Formula & Symmetry & Functional & Result \\
\hline
CdS$_{1-x}$Se$_{x}$ (x = 0.3125)/CdS heterojunction, strained to InP (001) & - & HSE06 + spin-orbit coupling & CBM of CdS relative to CdS$_{0.6875}$Se$_{0.3125}$ 0.042 eV; VBM of CdS$_{0.6875}$Se$_{0.3125}$ relative to CdS 0.264 eV; computed band gap E$_{g}$ of CdS$_{0.6875}$Se$_{0.3125}$ 1.786 eV; computed band gap E$_{g}$ of CdS 2.092 eV \\
NaPu2F9 & Cc, monoclinic & r2SCAN+U & electric field gradient V$_{zz}$ at Na 0.67 ×10²¹ V/m²; EFG asymmetry (Na) 0.62; absolute value of eQV_zz/h at the sodium nucleus 1.68 MHz; highest zero-field quadrupole resonance frequency of the Na nuclei 0.891 MHz \\
Mg2CdBr6 & C2/m & HSE06+D3 & average of the 3 shortest interatomic distances from the Br site 2.712 Å \\
Lu$_{2}$BiAsO$_{8}$ & C2 & DFT-HSE06 & computed lowest direct bandgap 3.106 eV \\